PET-MAD-S 1.6+D3(BJ) (machine-learned potential) gives Ruddlesden-Popper strontium orthotitanate a cell volume V of 188.8 Å³, a number of atoms in the cell of 14 and a volume per atom of 13.48 Å³.
GGA-PBEsol gives Nb$_{2}$WAl$_{3}$ (R-3m, #166) a cell volume V (hexagonal axes, 18 atoms) of 288.1 Å³.
GGA-PBEsol predicts that Zn$_{5}$SeTe$_{4}$ (I-4, #82) has a cell volume V (20 atoms) of 535.0 Å³.
PET-OMat-S (machine-learned potential) gives WCoFe$_{6}$ (Fmmm, #69) a cell volume V of 367.4 Å³, a number of formula units Z of 4 and a volume per atom of 11.48 Å³.
r²SCAN gives ZnCo$_{6}$P$_{4}$ (P-6m2, #187) a cell volume V (11 atoms) of 121.0 Å³ and a volume per atom of 11.00 Å³.
LDA gives ScSeF (P6$_{3}$/mmc, #194) a cell volume V of 89.43 Å³, a number of atoms in the cell of 6 and a volume per atom of 14.91 Å³.
r²SCAN gives SrCaBeN$_{2}$ (P4/mmm, #123) a cell volume V of 159.4 Å³ and a number of atoms in the cell of 10.
r²SCAN gives Cd$_{2}$Mg$_{5}$S$_{4}$Se$_{3}$ (R3m, #160) a cell volume V (hexagonal axes) of 1045 Å³, a number of formula units Z of 3 and a volume per atom of 24.89 Å³.
r2SCAN+rVV10 gives H$_{10}$BPO$_{9}$ (P1, #1) a cell volume V (21 atoms) of 159.6 Å³.
rigid-ion Morse (force field) gives SrTiO$_{3}$ (STO) (R3m, #160) (remark: doubtful) a cell volume V (hexagonal axes) of 181.1 Å³ and a number of formula units Z of 3.
GGA-PBEsol predicts that BaAuSn3 (I4mm) has a cell volume V of 277.6 Å³ and a number of formula units Z of 2.
OFR2 gives Zn$_{2}$SnTe$_{4}$ (P-42m, #111) a cell volume V (Z = 1) of 217.0 Å³.
GGA-PBEsol gives Zr$_{3}$Sn (P6$_{3}$/mmc, #194) a cell volume V (Z = 2) of 171.9 Å³.
MACE-MPA-0 (machine-learned potential) predicts that Nb$_{2}$Co$_{3}$Al$_{3}$ (P4mm, #99) has a cell volume V of 110.9 Å³ and a number of atoms in the cell of 8.
r²SCAN predicts that Ca3HfO5 (P-1) has a cell volume V (Z = 4) of 479.5 Å³.
r²SCAN predicts that K16O7(O2) (I4/mmm) has a cell volume V (50 atoms) of 1076 Å³ and a volume per atom of 21.51 Å³.
LDA predicts that Mn$_{3}$ZnO$_{4}$ (P-43m, #215) (remark: not the ground state) has a cell volume V of 98.89 Å³, a number of formula units Z of 1 and a volume per atom of 12.36 Å³.
LDA predicts that Hg2CdSTe2 (I-4m2) has a cell volume V (Z = 2) of 360.4 Å³.
PBE+U gives EuCrPb3 (Pbcm) a cell volume V (Z = 4) of 590.8 Å³.
r2SCAN+rVV10 predicts that TlSe-type InGaTe2 (I4/mcm) has a cell volume V of 475.9 Å³ and a number of formula units Z of 4.
GGA-PBE gives MgZnSnO$_{4}$ (Pmc2$_{1}$, #26) a cell volume V (14 atoms) of 166.7 Å³.
r²SCAN gives CaNi5P3 (Cmcm) a cell volume V of 467.6 Å³ and a number of formula units Z of 4.
GGA-PBEsol gives ilmenite-type zinc metatitanate (R-3, #148) a cell volume V (hexagonal axes) of 307.9 Å³ and a number of formula units Z of 6.
PET-OMAD-S (machine-learned potential) gives Sr$_{3}$CaPb$_{12}$ (Im-3m, #229) a cell volume V of 955.3 Å³, a number of formula units Z of 2 and a volume per atom of 29.85 Å³.
SevenNet-0 (machine-learned potential) predicts that BaSrLaNbO$_{6}$ (Cm, #8) has a cell volume V of 322.8 Å³ and a number of formula units Z of 2.
r²SCAN gives AlB2-type VB2 (P6/mmm) a cell volume V of 23.25 Å³, a number of formula units Z of 1 and a volume per atom of 7.750 Å³.
GGA-PBE predicts that L12 Fe$_{3}$Ga (Pm-3m, #221) has a cell volume V (Z = 1) of 48.87 Å³.
HSE06 gives AgHf$_{2}$O$_{3}$(BO$_{3}$) (P-1, #2) a cell volume V of 230.0 Å³, a number of formula units Z of 2 and a volume per atom of 11.50 Å³.
r2SCAN+rVV10 gives BiHgO$_{2}$Br (P2$_{1}$/m, #11) a cell volume V of 204.3 Å³, a number of atoms in the cell of 10 and a volume per atom of 20.43 Å³.
PET-MAD-S 1.6 (machine-learned potential) predicts that KCd$_{2}$Hg$_{2}$P$_{3}$ (R-3m, #166) has a cell volume V (hexagonal axes) of 600.3 Å³ and a number of atoms in the cell of 24.
SevenNet-0 (machine-learned potential) gives MgPbSe$_{2}$ (P4/mmm, #123) a cell volume V (Z = 1) of 104.0 Å³.
r²SCAN gives TiMoCN (I-4m2) a cell volume V (16 atoms) of 159.3 Å³.